crystal & symmetry & theory & remark & result \\
\hline
SrOs$_{2}$O$_{6}$ & No. 162 & DFT-r2SCAN & - & largest atomic moment 1.19 μB; magnetisation 0.00 T; lead of parallel spins over the best other order -328 meV per magnetic atom \\
CsSr$_{2}$Sb & No. 225 & r2SCAN+rVV10 & the magnetic order is undecided & largest atomic moment 0.30 μB; magnetisation 0.13 T; size of the spin polarisation at Fermi level 60 %; lead of parallel spins over the best other order 2 meV per magnetic atom \\